DFT results

* W3OsC4 (#187): r²SCAN ΔEf 0.03 eV/atom
* BaTiAs2 (#194): PBEsol+DMFT largest screened d-shell local moment in the paramagnetic phase 0.028 μ_B, largest instantaneous d-electron local moment 1.492 μ_B, m*/m_band 1.094
* Zr3Cu4Si2 (P-62m): r²SCAN elastic stiffness C11 235 GPa, elastic stiffness C12 88.5 GPa, elastic stiffness C13 118 GPa, elastic stiffness C33 235 GPa, elastic stiffness C44 119 GPa
* Sr2Pt4GeSi3 (P-4m2): r²SCAN interband part of Im ε(ω) at a photon energy of 0.5 eV 41, interband part of Im ε(ω) at a photon energy of 0.75 eV 49, interband part of Im ε(ω) at a photon energy of 1 eV 50, interband part of Im ε(ω) at a photon energy of 1.25 eV 24, interband part of Im ε(ω) at a photon energy of 1.5 eV 24, interband part of Im ε(ω) at a photon energy of 2 eV 12
* BaMgSn2 (#62): r²SCAN interband part of Im ε(ω) at a photon energy of 3 eV 16, interband part of Im ε(ω) at a photon energy of 5 eV 5.0
* Zr3O (P6322): r²SCAN intrinsic resistivity at 300 K 110.0 μΩ-cm
* Ca4Ag3In (#25): r²SCAN interband part of Im ε(ω) at a photon energy of 0.5 eV 88, interband part of Im ε(ω) at a photon energy of 0.75 eV 47, interband part of Im ε(ω) at a photon energy of 1 eV 25, interband part of Im ε(ω) at a photon energy of 1.25 eV 19, interband part of Im ε(ω) at a photon energy of 1.5 eV 17, interband part of Im ε(ω) at a photon energy of 2 eV 8.9
* InGa3NAs3 (Pm), +1% biaxial strain in the (010) plane: r²SCAN cell length a 5.480 Å, cell parameter along the b axis 3.839 Å, lattice parameter c 7.954 Å, mass density 5.585 g/cm^3, average nearest-neighbor distance 2.254 Å, minimum distance from As to its nearest neighbors 2.420 Å
* (La2O3)0.4(Ta2O5)0.36(Nb2O5)0.24 glass: r2SCAN with HSE06's shift (remark: a learned potential made the glass) calculated optical band gap (Tauc) 4.716 eV, n (λ = 633 nm) 2.072
* NpSe2BrCl (#2): r2SCAN+rVV10 net magnetic moment μ 0.00 Bohr magnetons per atom
* chalcopyrite copper aluminum disulfide, Mn_Cu: r2SCAN with HSE06 band edges zero-phonon transition energy for hole capture by the q = 0 defect 2.52 eV, Franck-Condon shift dFC for capture of a hole by a center of charge 0 0.17 eV, PL band maximum ħω_max for radiative capture of a VBM hole in charge state 0 2.35 eV, PL band width W(300 K) for hole capture by the 0 state 0.22 eV
* Sr3LaMn2W2O12 (#1): r2SCAN+U elastic stiffness C44 76.1 GPa, elastic stiffness C55 68.1 GPa, elastic stiffness C66 58.0 GPa, elastic stiffness C14 -3.3 GPa, elastic stiffness C15 7.9 GPa, elastic stiffness C16 0.8 GPa
* SrRu2Ge2 (#139): PBEsol+DMFT largest screened d-shell local moment in the paramagnetic phase 0.072 μ_B, largest instantaneous d-electron local moment 1.437 μ_B, m*/m_band 1.117
* γ-Ca2SiO4 (Pnma), Cl on O's site, site 8d at 0.16 0.56 0.3: DD-RSH-CAM E(+/-) - E_VBM 6.58 eV, E_CBM - E(+/-) 1.59 eV
* NbVSe4 (#10): r2SCAN+rVV10 ⟨q_Bader⟩(Nb) 1.68 e, ⟨q_Bader⟩(V) 1.37 e, ⟨q_Bader⟩(Se) -0.76 e
* Y3Hf3Rh9Si2 (#189): r²SCAN elastic stiffness C11 268 GPa, elastic stiffness C12 106 GPa, elastic stiffness C13 130 GPa, elastic stiffness C33 274 GPa, elastic stiffness C44 75.5 GPa
* MnSnO4 (#119): r2SCAN+U ΔEf -1.76 eV/atom
* Pb2InBr5 (#14): r2SCAN+rVV10 calculated direct gap Eg^dir 2.65 eV, calculated band-gap energy (incl. SOC) 2.24 eV
* Ti5FeIr6 (Immm): r²SCAN Fe atomic magnetic moment μ(Fe) 2.96 μ_B
* Ti4Ni2O (Fd-3m): r2SCAN+D4 ΔEf -1.16 eV/atom
* Cs2TaI2Br4 (#139): r2SCAN+rVV10 shifted to the HSE06 gap calculated absorption onset relative to the band gap 0.51 eV, photon energy at which the direct absorption coefficient reaches 10 μm⁻¹ 1.48 eV, α at 589 nm (direct transitions only) 0.00 per μm, theoretical maximum power conversion efficiency of a 0.5 μm thick solar cell from direct absorption 7.7 %
* RaTeSe2 (#6): r2SCAN+rVV10 lightness (L*) 61, colour parameter a* 4, b* 6, metric chroma C*ab 7
* inverse Heusler TiFe2Co: r²SCAN unscreened plasma energy of the conduction electrons 4.30 eV, lowest plasmon energy 15.20 eV, solar absorptivity of the opaque material 42 %, visible light transmission (VLT) through a 10 nm film 16 %, interband ε2 averaged over 800–2500 nm 30
* Na2TbHoS4 (#10): r²SCAN hole effective mass along a 0.78 m0, hole mass along the b-axis 0.80 m0, mh* (⊥ ab plane) 2.6 m0
* K4MnRu4(CO3)8·8H2O (#2): r2SCAN+U+rVV10 elastic stiffness C11 35.0 GPa, elastic stiffness C12 25.5 GPa, elastic stiffness C13 23.2 GPa, elastic stiffness C22 49.3 GPa, elastic stiffness C23 33.2 GPa, elastic stiffness C33 73.1 GPa
* Pd5Pt2Cu4 (#12): r²SCAN unscreened plasma energy of the conduction electrons 3.60 eV, lowest unscreened intraband plasma energy over electric-field directions 2.98 eV, lowest plasmon energy 23.53 eV, plasmonic quality factor −ε1/ε2 at 633 nm 0.66, solar absorptivity of the opaque material 30 %, visible light transmission (VLT) through a 10 nm film 24 %
* MnP-type zirconium monotelluride: PBEsol with spin–orbit coupling median phonon energy weighted by contribution to the resistivity at 77 K 12 meV
* Hf4C (#221): r²SCAN lowest zone-center optical phonon frequency (negative if imaginary) 82.65 cm-1
* FrNiAlF6 (Imma), at 600 K: r2SCAN+U phonon thermal conductivity along the a axis 1.8 W/m·K, lattice thermal conductivity along the b axis 1.2 W/m·K, lattice thermal conductivity along [001] 1.1 W/m·K
* γ-bismuth triborate (#14), Sn_Bi: HSE E(+/0) - E_VBM 1.42 eV, E_CBM - E(+/0) 3.51 eV, E(0/-) - E_VBM 2.07 eV, E_CBM - E(0/-) 2.86 eV
* strontium carbonate (#160), -1.5% (11-20) biaxial strain: GGA-PBEsol energy difference ΔE with respect to the unstrained lattice 2.360 meV atom⁻¹, half-trace of the in-plane stress tensor (compression negative) -1.826 GPa
* MgNiCu (#74): r²SCAN unscreened plasma energy of the conduction electrons 5.30 eV, lowest unscreened intraband plasma energy over electric-field directions 5.02 eV, lowest plasmon energy 11.06 eV, plasmonic quality factor −ε1/ε2 at 633 nm 0.64, solar absorptivity of the opaque material 31 %, visible light transmission (VLT) through a 10 nm film 27 %